DFT results

r2SCAN, with independent particles gives ZrPt<sub>2</sub>Cu [Pmmn] an optical constant k of the film at 193 nm of 2.32, a 193 nm refractive index (RI) of the film of 1.50 and a thickness giving an optical density (OD) of 3 at a wavelength of 193 nm of 47 nm.
r2SCAN+D4, with independent particles gives TaW<sub>2</sub>B<sub>3</sub> [Cmcm] an optical constant k of the film at 193 nm of 2.33 and a 193 nm refractive index (RI) of the film of 2.30.
r2SCAN, with independent particles predicts that HfIrSn [P-62m] has an optical constant k of the film at 193 nm of 2.28, a 193 nm refractive index (RI) of the film of 1.85 and a thickness giving an optical density (OD) of 3 at a wavelength of 193 nm of 47 nm.